* AgS₄ScSn (Imma): DFT-r2SCAN formation energy per atom -1.07 eV per atom
* FeGeTi (Pnma): DFT-r2SCAN maximum on-site magnetic moment 2.49 μB, magnetisation μ0M 0.55 T, absolute spin polarisation at the Fermi level 43 %, lowest energy among non-FM spin configurations, referenced to FM 44 meV per magnetic atom
* P6₃/mmc C(0001)/Pa-3 CuS₂(100): r2SCAN+rVV10 ideal work of separation (W_sep) 0.339 J/m^2, minimum interfacial distance 3.27 Å, Φ(C) − Φ(CuS₂) -1.26 eV
* HfOsP (P-62m): DFT-r2SCAN interband part of Im ε(ω) at a photon energy of 0.5 eV 27, interband part of Im ε(ω) at a photon energy of 0.75 eV 30, interband part of Im ε(ω) at a photon energy of 1 eV 29, interband part of Im ε(ω) at a photon energy of 1.25 eV 24, interband part of Im ε(ω) at a photon energy of 1.5 eV 19, interband part of Im ε(ω) at a photon energy of 2 eV 16
* AlGaSb₂ (I-42d): G0W0 from r2SCAN (with r2SCAN's spin-orbit coupling added) calculated lowest direct energy gap at the G0W0 level including spin–orbit interaction 1.46 eV, calculated minimum direct gap minus fundamental gap from G0W0 with spin-orbit coupling 0.11 eV
* (001)-oriented CuSiZr surface (Pnma), Cu-terminated, with Si beneath: DFT-r2SCAN direction-averaged surface stress (tensile positive) 1.8 N/m
* Na2SnI4 (Cmmm): SCAN+rVV10 (remark: doubtful) orientationally averaged effective hole mass (harmonic average) 0.866 m0
* CaHfGe2 (R-3m): DFT-r2SCAN formation energy per atom -0.47 eV per atom
* Fe21O23 (P1): r2SCAN+U maximum on-site magnetic moment 3.94 μB, magnetisation μ0M 0.00 T, lowest energy among non-FM spin configurations, referenced to FM -45 meV per magnetic atom
* orthorhombic GeSr₂: Boltzmann equation in r2SCAN Wigner coherence term as a fraction of the total lattice thermal conductivity at 300 K (r2SCAN, Boltzmann transport) 16.00 %, max-to-min anisotropy ratio of the phonon thermal conductivity at 300 K from r²SCAN BTE calculations 1.08, lattice thermal conductivity along the least conductive direction at 300 K (r2SCAN) 1.17 W m-1 K-1, mean relative spectral width of the phonon modes at 300 K from Boltzmann transport theory at the r²SCAN level 2.60 %, directionally averaged lattice thermal conductivity κL at 300 K from the r2SCAN phonon BTE 1.22 W m-1 K-1
* ThSiTe (I4/mmm): r2SCAN+rVV10 interband part of Im ε(ω) at a photon energy of 0.5 eV 14, interband part of Im ε(ω) at a photon energy of 0.75 eV 3.6, interband part of Im ε(ω) at a photon energy of 1 eV 3.2, interband part of Im ε(ω) at a photon energy of 1.25 eV 5.3, interband part of Im ε(ω) at a photon energy of 1.5 eV 8.0, interband part of Im ε(ω) at a photon energy of 2 eV 8.7
* andalusite (Al₂O₅Si), Mn substitutional on Al, atomic position 4e: 0, 0, 0.24: r2SCAN with HSE06 band edges ZPL energy for hole capture by the -1 charge state 4.46 eV, reorganization energy for hole capture by the q = -1 defect 1.50 eV, ⟨ħω⟩ (h⁺ capture, initial q = -1) 77 meV, HR factor S, lower limit (h⁺ capture, charge state -1) 19.4, classical hole capture barrier (q = -1) 1.47 eV, free-to-bound emission peak (radiative hole capture, initial q = -1) 2.97 eV